DFT results

Compound	Symmetry	Case	Theory	Remark	Result	experiment
Th₂Pa₂SnN₄Te	P4/mmm	-	DFT-r2SCAN	-	modulus of elasticity in shear 45 GPa; Young modulus 117 GPa	-
Pt (platinum)	Fm-3m	uniaxial strain ε = -2.4% along [001]	MN15-L	-	mean density of states in a window of roughly ±0.2 eV centred on E_F 1.713 states/eV per atom; average Fermi velocity 4.250 10⁵ m/s	-
honeycomb layered Na₃SbCo₂O₆	-	(010) slab, slab thickness = 13.6 Å	PET-OMat-S (machine-learned potential)	-	specific surface energy 0.78 J m⁻²	-
Rb₃RhF₆	R-3	-	DFT-PBEsol	-	total (electronic + ionic) dielectric constant 6.2	-
Al₂Mo₃O₁₂ (aluminum molybdate)	Pbcn	H interstitial defect (Hᵢ)	DFT-HSE06	-	charge-state transition level (+/0) referenced to the VBM 3.75 eV; charge-state transition level (+/0) under the CBM 1.54 eV; charge-state transition level (0/−) referenced to the VBM 5.12 eV; charge-state transition level (0/−) under the CBM 0.17 eV	-
La₃Se₂SF₃	R32	-	DFT-r2SCAN	-	frequency of the lowest Γ-point optical mode (negative values denote imaginary frequencies) 94.70 cm^-1; orientationally averaged electronic relative permittivity ε_r,∞ 5.609; n_∞ (orientational average) 2.368	-
Cs₃Ca₂H₇	I4/mmm	-	DFT-r2SCAN	-	electron band mass 0.73 m0	-
YBiSe₃	R3m	-	r²SCAN and r²SCAN+rVV10	-	maximum Pockels coefficient r_max 15.8 pm/V; largest EO figure of merit n³r 427 pm/V; maximum n³r/ε with ε along the applied field 30.6 pm/V	-
Ca6NbO8	Fm-3m	(100) surface, ending in Ca2NbO4 over O, from the bulk band edges	DFT-HSE06	-	surface IP 2.95 eV	-
Fe2Cr(PO4)3	R-3c	-	r²SCAN+U and HSE06	-	electronic contribution to the dielectric constant 3.45; ε_ion 5.90; optical index n 1.86; birefringence 0.013; below-gap reflectance 0.090; electronic contribution to the polarizability 22.6 Å³ per formula unit	-
wurtzite aluminum nitride	-	S diffusing interstitially, q = 0	RPA+ on r²SCAN's orbitals	this method missed its lab check	migration energy E_m for 3D transport 1.38 eV	-
MgCN₂ (magnesium cyanamide)	I-42d	-	DFT-r2SCAN	-	bulk modulus K 61 GPa	-
LuSi	Cmcm	-	DFT-r2SCAN	-	modulus of elasticity in shear 74.5 GPa; Young modulus 180 GPa; Poisson's ratio (μ) 0.21; density 8.50 g/cm^3; bulk modulus B 102 GPa; universal anisotropy index A^U 0.55	density 8.461 g/cm³ (X-ray)
Rh₃PdSb₂	Pmc2₁	-	DFT-r2SCAN	-	unscreened free-carrier plasma energy ħω_p 2.70 eV; minimum unscreened plasma energy over polarizations 2.07 eV; lowest plasmon energy ħω_pl 20.87 eV; −ε′/ε″ (633 nm) 0.03; total solar absorptance of an opaque surface 45 %; visible transmittance T_vis at a film thickness of 10 nm 24 %	-
NaMgF3	Pnma	-	PBE0	-	C33 125 GPa; C44 41.3 GPa; C66 45.7 GPa	-
Ti2Pt3	Cmcm	-	DFT-PBEsol	-	frequency of the lowest Γ-point optical mode (negative values denote imaginary frequencies) 62.54 cm^-1	-